DFT results

As1 H2 P1 Ra2 [Pm, monoclinic] / PET-MAD-S 1.6 (machine-learned potential) / energy relative to the composition-weighted average of RaAsH and RaPH in their R3m forms: 4.540 meV atom⁻¹